crystal & symmetry & method & result \\
\hline
Ca2Ni2In & Cmmm & r2SCAN & unit cell volume 213.9 Å³; number of atoms in the cell 10; volume per atom 21.39 Å³ \\
Y2ScInN4 & Pmm2 & PET-OMat-S (machine-learned potential) & unit-cell volume (8 atoms) 108.3 Å³ \\
Nb4ZnSnC2 & P-6m2 & SevenNet-0 (machine-learned potential) & unit cell volume (Z = 1) 124.1 Å³ \\
Li2Nb2SeS5 & Cm & PBEsol & unit cell volume (20 atoms) 341.7 Å³ \\
HfMoN2 & P-6m2 & PBE & conventional cell volume (4 atoms) 43.51 Å³; volume per atom 10.88 Å³ \\
AlGeP & R3m & PBEsol & volume of the unit cell (hexagonal axes) 382.8 Å³; number of atoms in the cell 18; volume per atom 21.26 Å³ \\
AgTl3P2Se2 & P-4m2 & r2SCAN & conventional cell volume (8 atoms) 227.7 Å³ \\
Na3VO3S & R3c & r2SCAN+rVV10 & unit cell volume (hexagonal axes) 748.8 Å³; number of atoms in the cell 48; volume per atom 15.60 Å³ \\